Computed values

1. Mg2CdSc6Zn3 intermetallic in Cmmm: r2SCAN meta-GGA average distance from Cd to its 14 nearest neighbors 3.254 Å